Calculated properties

| Crystal | Symmetry | Theory | Remark | Bulk over shear modulus | Longitudinal sound speed [km/s] | Transverse sound speed [km/s] | Mean sound speed [km/s] | Debye temperature [K] | Minimum lattice thermal conductivity [W/(m K)] |
|---|---|---|---|---|---|---|---|---|---|
| Hf2AuC | P63/mmc | r²SCAN | metallic, and in good metals electrons carry most of the heat | 2.64 | 4.21 | 2.11 | 2.37 | 278 | 0.73 |